Calculated properties

| Formula | Symmetry | Method | Calculated optical absorption onset relative to Eg [eV] | E_onset (direct absorption, α = 10/μm) [eV] | Direct absorption coefficient at 589 nm [per μm] | Ideal solar cell efficiency η (thickness L = 0.5 μm, direct absorption) [%] |
|---|---|---|---|---|---|---|
| AgAlH6K2 | I4/mmm | r²SCAN shifted to the HSE06 gap | 0.90 | 2.32 | 0.00 | 9.3 |